InGaSb2 [P4/mmm] was studied in DFT-PBEsol, where its mean atomic volume equals 25 A^3/atom.
Within DFT-r2SCAN, rhombohedral AgSnSe₂ [R3̄m] is found to have a shortest Ag–Se distance of 2.82 Å and a shortest Sn–Se distance of 2.87 Å.
Within DFT-r2SCAN, BaYPt2Zn2 [P-3m1] is found to have a worst-axis ρ0λ of 30.6 ×10⁻¹⁶ Ω m².
Within HISS, CdB2ZrS3O3 [P1] is found to have an electron band mass of 1.43 m_0.
La6Co2Sb [Immm] was studied in DFT-r2SCAN, where its average Bader volume per La atom equals 29.2 Å3, its average Bader volume per Co atom equals 22.8 Å3 and its average Bader volume per Sb atom equals 45.2 Å3.
Within r2SCAN with HSE06 band edges, interstitial H in wurtzite-stannite Cu2HgGeS4 [Pmn21] (in the growth that favours it most) is found to have a defect formation energy with EF halfway between the VBM and CBM of 1.55 eV.
tetragonal Ca₂MgZnBi₄ [I4̄m2] was studied in r2SCAN+rVV10 (remark: metallic, and in good metals electrons carry most of the heat), where its Pugh ratio (K/G) equals 1.56, its longitudinal wave velocity equals 3.17 km s⁻¹, its transverse elastic wave velocity vt equals 1.87 km s⁻¹, its mean acoustic wave velocity equals 2.07 km s⁻¹, its Debye temp. equals 202 K and its κ_min equals 0.41 W/mK.
Within DFT-r2SCAN, orthorhombic UVB₄ [Pbam] is found to have an electric field gradient Vzz at V of -2.64 ×10²¹ V/m², a vanadium electric field gradient (EFG) asymmetry parameter of 0.83, a V quadrupolar coupling constant CQ (absolute value) of 3.32 MHz and a highest ν_NQR(V) of 0.658 MHz.
A La–La defect pair (La(Ca)–La(Ca)) in fluorite CaF₂ was studied in DFT-r2SCAN, where its complex binding energy (> 0 is attractive) for (La(Ca)–La(Ca))²⁺ from La(Ca)⁺ + La(Ca)⁺ equals -0.54 eV, its complex binding energy (> 0 is attractive) for (La(Ca)–La(Ca))⁺ from La(Ca)⁰ + La(Ca)⁺ equals 0.45 eV and its complex binding energy (> 0 is attractive) for (La(Ca)–La(Ca))⁰ from La(Ca)⁰ + La(Ca)⁰ equals 1.04 eV.
Within DFT-r2SCAN, hexagonal Pd₂BiTe [P6̄m2] is found to have a mean atomic volume of 22 A^3/atom.
Within DFT-r2SCAN, tetragonal CuGa₃As₂Se₂ [P4̄m2] (at 300 K) is found to have a 100 × F_cubic/F_harmonic at classical thermal displacements of 19, a percentage share of four-phonon interactions in the scattering of heat-conducting phonons of 12 and a percentage contribution of tunneling to thermal conductivity of 1.
Within r2SCAN+SOC, electrons in monoclinic LuBiO₄ [P2₁/c] is found to have a (PF/τ)_max (300 K) of 2.3 ×10¹⁰ W/(m K² s), a (PF/τ)_max (600 K) of 6.1 ×10¹⁰ W/(m K² s) and a (PF/τ)_max (900 K) of 10 ×10¹⁰ W/(m K² s).
tetragonal Ca₄ZnO₅ [I4] was studied in DD-RSH-CAM with spin-orbit coupling, where its calculated DD-RSH-CAM minimum direct gap minus fundamental gap equals 0.01 eV.
Within r2SCAN+rVV10, monoclinic TlCoZrSe₃ [P2₁/m] is found to have an average Tl Bader charge of 0.62 e, an average Co Bader charge of 0.44 e, an average Zr Bader charge of 1.94 e and an average Se Bader charge of -1.00 e.
C9H18Cl4N3O2P3 [P-1] was studied in r2SCAN+rVV10, where its calculated VBM–CBM gap equals 4.8 eV.
Within r2SCAN+rVV10, the MoTeSe/PtTe₂ vdW heterojunction is found to have an interlayer binding energy per unit area of 16.2 meV/Å², an interlayer spacing of 3.59 Å and an interfacial dipole step ΔV of 0.0999 eV.
tetragonal Rh₂AgIn [P4/mmm] was studied in PET-OMat-S (machine-learned potential), where its lowest zone-centre optic mode frequency (negative when imaginary) equals 128.5 cm^-1.
Within r2SCAN+rVV10 with HSE06 band edges, Pnma LaAsTe(001) on Fm-3m CaS(100) is found to have a valence band discontinuity ΔEv (positive if higher in LaAsTe) of 2.05 eV and a conduction band discontinuity ΔEc (positive if higher in LaAsTe) of -0.89 eV.
Within DFT-r2SCAN, Cu₂O(SeO₃)-II is found to have a formation enthalpy of -0.8 eV/atom.
Within HSE12s, a Hf-on-Zr substitution (Hf(Zr)) in cubic ScZrCoZn [F4̄3m] (25% Hf) is found to have a near-Fermi-level density of states (DOS, window half-width ≈ 0.4 eV) of 0.432 states/eV per atom.
Mn2CoZnN [P4/mmm] was studied in DFT-r2SCAN, where its saturation magnetization equals 1.61 T and its degree of spin polarisation at the Fermi energy equals -43 %.
Within r2SCAN+rVV10 with HSE06 band edges, interstitial Zn (Znᵢ) in hexagonal ZnTe [P6₃mc] (in the growth that favours it most) is found to have a formation energy E_f of the defect with charge +2 for a Fermi level at the top of the valence band of 0.51 eV, a formation energy E_f of the defect with charge +1 for a Fermi level at the top of the valence band of 1.10 eV, a formation energy E_f of the defect with charge 0 for a Fermi level at the top of the valence band of 2.11 eV, a formation energy E_f of the defect with charge -1 for a Fermi level at the top of the valence band of 5.05 eV and a formation energy E_f of the defect with charge -2 for a Fermi level at the top of the valence band of 7.10 eV.
monoclinic Sr₂HfZrAs₄ [P2/m] was studied in DFT-r2SCAN, where its Fermi-level DOS including spin-orbit effects equals 0.11 per eV per atom.
Within DFT-r2SCAN, a H–Cl defect pair (Hᵢ–Cl(Se)) in ZnSe (remark: Cl_Se–H_i(+2) is lower with its parts further apart) is found to have a complex binding energy (> 0 is attractive) for (Cl(Se)–Hᵢ)²⁺ from Cl(Se)⁺ + Hᵢ⁺ of -0.46 eV.
Within DFT-r2SCAN, Mg2OTe [Pmmn] is found to have a mass per unit volume of 4.54 g/cm^3 and a cohesion energy of 4.00 eV/atom.
rhombohedral GaCr₃VTe₈ [R3m] was studied in r2SCAN+rVV10, where its electric field gradient Vzz at Ga equals 0.35 ×10²¹ V/m², its gallium electric field gradient (EFG) asymmetry parameter equals 0.00, its Ga quadrupolar coupling constant CQ (absolute value) equals 1.45 MHz, its highest ν_NQR(Ga) equals 0.723 MHz, its electric field gradient Vzz at Cr equals 0.67 ×10²¹ V/m² and its chromium electric field gradient (EFG) asymmetry parameter equals 0.72.
Within DFT-r2SCAN, orthorhombic TlIn₂IO₈ [Cmmm] is found to have a density of states effective mass for electrons of 0.19 m_0, a conduction band effective density of states Nc at room temperature of 2.1e+18 per cm³, an energy separation to the next conduction band of 3.42 eV, a mh* of 1.5 m_0, a hole density-of-states effective mass of 4.3 m_0 and a Nv at room temperature of 2.2e+20 per cm³.
cubic NbPt₃ [Pm3̄m] was studied in WC, where its lowest zone-centre optic mode frequency (negative when imaginary) equals 104.8 cm^-1.
KCePo2 [R-3m] was studied in r2SCAN+rVV10, where its average Bader volume per K atom equals 23.0 Å3, its average Bader volume per Ce atom equals 24.0 Å3 and its average Bader volume per Po atom equals 56.6 Å3.
monoclinic Y₂Si₂O₇ [P2₁/m] (+4.5% shear strain between [001] and [010]) was studied in DFT-PBEsol, where its calculated VBM–CBM gap equals 5.2 eV.
Within DFT-r2SCAN, hexagonal Sc₃PdGa₃Si₂ [P6̄2m] is found to have an abs. cross section per particle volume (small sphere in water, 400–700 nm) of 11 μm²/μm³ and an abs. cross section per particle volume (small sphere in water, 700–1350 nm) of 4.4 μm²/μm³.
Within DFT-r2SCAN, tetragonal La₅Pd₂Al [I4/mcm] is found to have a La 5d orbital occupancy per atom of 2.2, an occupied La 5d band centre relative to EF of -1.56 eV, a La 4f orbital occupancy per atom of 0.1, an occupied La 4f band centre relative to EF of -1.44 eV, a Pd 4d orbital occupancy per atom of 9.2 and an occupied Pd 4d band centre relative to EF of -3.49 eV.